Simulation summary

Calculations on the (001) face of praseodymium ruthenium silicide PrRuSi (P4/nmm) with RPBE yield a dissociative adsorption barrier of gas-phase H₂ (RPBE) of 0.36 eV, a final-state energy EFS for H₂ dissociation (adjacent fragments, RPBE) of -0.17 eV and a RPBE transition-state energy for H₂ dissociation of 0.36 eV.
Calculations on FeSi-type AlPd(100) with RPBE (remark: on (100), nearest to Pd) yield a dissociative adsorption barrier of gas-phase H₂ (RPBE) of 0.53 eV, a RPBE transition-state energy for H₂ dissociation of 0.53 eV and a final-state energy EFS for H₂ dissociation (adjacent fragments, RPBE) of 0.18 eV.
Calculations on the (100) surface of LaFeGe3 (I4mm) with RPBE yield a dissociative adsorption barrier of gas-phase H₂ (RPBE) of 0.11 eV, a DFT-RPBE H₂ dissociation barrier relative to the adsorbed molecule of 0.04 eV, a RPBE transition-state energy for H₂ dissociation of -0.53 eV, a RPBE molecular adsorption energy of H₂ of -0.57 eV and a final-state energy EFS for H₂ dissociation (adjacent fragments, RPBE) of -0.61 eV.